r2SCAN+rVV10 gives Nb2GaC(0001) deposited on WSi2(001) a work per unit area to separate the interface into two free surfaces of 4.84 J m⁻², a minimum distance across the interface d_min of 2.41 Å and a contact potential difference Φ(Nb2GaC) − Φ(WSi2) of 0.134 eV.
r2SCAN+rVV10 predicts that MgNb2O6(100) deposited on Ta2O5(100) has a work per unit area to separate the interface into two free surfaces of 1.64 J m⁻², a minimum distance across the interface d_min of 2.04 Å and an interface dipole (ID) of -2.21 eV.
r2SCAN+rVV10 gives P212121 BaSiO3(001) on Fm-3m NaF(100) a work per unit area to separate the interface into two free surfaces of 0.41 J m⁻², a minimum distance across the interface d_min of 2.37 Å and an interface dipole (ID) of 0.13 eV.
r2SCAN+rVV10 predicts that BaTe(100) deposited on trigonal La2O3(0001) has a work per unit area to separate the interface into two free surfaces of 0.650 J m⁻², a minimum distance across the interface d_min of 2.58 Å and an interface dipole (ID) of 0.113 eV.